DFT results

HSE predicts that a substitutionally disordered alloy of LixAg1−xTaO3 (x = 0.25) (R3c) has a gaps to the conduction edge at other points (Γ) of 3.87 eV and a gaps to the conduction edge at other points (near k = (0.01, 0.03, 0.47)) of 4.11 eV. HSE gives a substitutionally disordered alloy of GeS1−xSex (x = 0.5) (Pnma) a gaps to the conduction edge at other points (near k = (0, 0.36, 0)) of 1.54 eV, a gaps to the conduction edge at other points (near k = (0, 0.48, 0.09)) of 1.59 eV and a gaps to the conduction edge at other points (near k = (0, 0.38, 0.22)) of 1.61 eV. HSE gives a substitutionally disordered alloy of (SbxY1−x)2S3 (x = 0.9375) (Pnma) a gaps to the conduction edge at other points (zone-boundary point k = (0, 0, 0.5)) of 1.92 eV and a gaps to the conduction edge at other points (near k = (0.04, 0.28, 0.01)) of 2.12 eV.